- ZrZnAl2 (P4/mmm): r²SCAN unit cell volume 66.86 Å³, number of atoms in the cell 4